Computed values

Q: What does r²SCAN give for the (103) surface of ErMn2Si2 [I4/mmm] (ending in Mn over Si)?
A: The tensile surface stress averaged over directions is -0.5 N/m.

Q: What does r²SCAN give for Hf4CuGa [P4/mcc]?
A: The plasma frequency is 3.22 eV, the rms Fermi velocity is 2.66 ×10⁵ m/s, the resistivity times mean free path is 14.2 ×10⁻¹⁶ Ω m², the lowest plasma frequency is 2.34 eV, the highest plasma frequency is 4.50 eV and the resistivity times mean free path along best axis is 7.74 ×10⁻¹⁶ Ω m².

Q: What does r²SCAN+rVV10 shifted to the HSE06 gap give for ErDy2Rb3S6 [C2/m] (remark: 4f levels left out)?
A: The onset of direct absorption at 1 per μm is 3.90 eV, the computed onset above band gap is 0.70 eV, the onset of direct absorption at 10 per μm is 3.96 eV, the direct absorption at 589 nm is 0.00 per μm and the efficiency of an ideal solar cell 0.5 μm thick by direct absorption is 0.1 %.

Q: What does r²SCAN give for Al2Ag5Ca [Immm]?
A: The shear modulus is 22.0 GPa, the Young's modulus is 60.0 GPa, the Poisson ratio is 0.36, the density is 6.70 g/cm³, the hydrostatic bulk modulus is 69.4 GPa and the universal anisotropy index is 1.0.

Q: What does r²SCAN give for PdNiLa [Immm]?
A: The electrons per atom (filled shells, Pd 4d) is 9.3 and the band centre from the Fermi level (filled shells, Pd 4d) is -3.33 eV.

Task: estimate the r²SCAN result for Zr6ZnN4 [Cmcm].
Answer: mean Bader basin volume (Zn) 23.0 Å³, mean Bader basin volume (Zr) 13.8 Å³ and mean Bader basin volume (N) 12.8 Å³

Q: What does r²SCAN give for PuRbSbO6 [Imma]?
A: The net magnetic moment is 0.00 μB per atom.

Q: What does r²SCAN+rVV10 with HSE06 band edges give for a Ti interstitial in TiBa2S4 [P2_1/m] (at the allowed chemical potentials that minimize its formation energy)?
A: The formation energy with Fermi level at valence band top (charge +4) is -3.12 eV, the formation energy with Fermi level at valence band top (charge +3) is -2.73 eV, the formation energy with Fermi level at valence band top (charge +2) is -1.47 eV, the formation energy with Fermi level at valence band top (charge +1) is 0.65 eV, the formation energy with Fermi level at valence band top (charge 0) is 3.31 eV and the formation energy with Fermi level at valence band top (charge -1) is 6.32 eV.

Q: What does r²SCAN with HSE06 band edges give for a N vacancy in low-pressure Mg3BN3 (2c position, (x, y, z) = (1/3, 2/3, 0.25)) (remark: further charges may be stable)?
A: The unpaired electrons (charge +2) is 1 and the unpaired electrons (charge +1) is 0.00.

Task: estimate the r²SCAN result for YLa31 [Pm-3m].
Answer: shear modulus 9 GPa and Young's modulus 25 GPa

Task: estimate the GGA-PBEsol result for Co3ZrB [Pm-3m] (in the ZrRh3B lattice).
Answer: lowest optical phonon at the zone centre (negative if imaginary) 96.09 cm⁻¹

Q: What does r²SCAN give for LaY2Ni2 [C2/c]?
A: The mean Bader charge (La) is 0.71 e, the mean Bader charge (Y) is 1.34 e and the mean Bader charge (Ni) is -1.70 e.